Simulation summary

Compound; Space group; System; Functional; Result
GeSiS2Se2; C2; -; r2SCAN; "a-axis length 8.146 Å; lattice constant b 9.110 Å; unit-cell edge length c 5.667 Å; ρ 3.535 g/cm³; ⟨dNN⟩ 2.201 Å; interaxial angle β in the conventional cell 133.8 deg"
Ag3MnSc4; P4/mmm; -; r2SCAN; "Sc 3d contribution to N(EF) in states per eV per Sc atom 0.98; Mn 3d contribution to N(EF) in states per eV per Mn atom 0.92; Ag 4d contribution to N(EF) in states per eV per Ag atom 0.061"
Cs2PtC2(10-10) (P-3m1)/CeO2(110) (Fm-3m); -; -; r2SCAN+rVV10; "ideal work of separation (W_sep) 0.569 J/m^2; smallest cross-interface atomic separation 2.79 Å; interface dipole (ID) -1.37 eV"
TiSrN2; P4/nmm; n-type carriers; HSE06 with spin–orbit coupling; "maximum power factor per unit relaxation time (PF/τ) at 300 K 7.5 ×10¹⁰ W/(m K² s); maximum power factor per unit relaxation time (PF/τ) at 600 K 14 ×10¹⁰ W/(m K² s); maximum power factor per unit relaxation time (PF/τ) at 900 K 20 ×10¹⁰ W/(m K² s)"
C17H12Br2N4O2S; P-1; -; r2SCAN+rVV10; enthalpy of formation -0.1 eV per atom
Bi4Ag3ScBa2; P-4m2; -; r2SCAN+rVV10; "modulus of the Sc atomic spin moment with SO coupling 0.22 Bohr magnetons; net spin magnetic moment including spin–orbit interaction 0.41 μB per formula unit"
Ga3Rh4Y; P4/mmm; -; r2SCAN; atomic volume 15 Å³/atom
PtPbBr6; C2/c; -; r2SCAN+rVV10; "E_hull 7 meV atom⁻¹; E_coh 2.89 eV per atom; ρ 6.18 g/cm³; SOC-corrected formation energy -0.583 eV per atom"